When tetragonal Ag2 Al1 Sb1 Se4 [I-4, #82] is calculated with PET-OMat-S (machine-learned potential), the elastic constant C11 is 50.65 GPa, the elastic constant C12 is 40.73 GPa, the elastic constant C13 is 40.26 GPa, the elastic constant C33 is 56.82 GPa and the elastic constant C44 is -16.35 GPa.